First-principles data

corundum (alumina), complex formed by lanthanum at the aluminum position and an aluminum monovacancy | HSE06 (remark: La_Al–v_Al(-3) may not be converged; La_Al–v_Al can rearrange into a lower defect; v_Al can rearrange into a lower defect) | pairing energy (EF at midgap, energy cost of separating the pair) 0.76 eV | pairing energy (EF at the CBM, energy cost of separating the pair) 0.76 eV
α-quartz silica (P3221), complex formed by zirconium at the silicon position and potassium in an interstitial position | PBE0 (remark: the host may rearrange around Zr_Si–K_i(-1); Zr_Si–K_i(-1) may not be converged; the host may rearrange around K_i(-1)) | pairing energy ((Zr_Si–K_i)⁻ formed from Zr_Si⁰ + K_i⁻, energy cost of separating the pair) 0.41 eV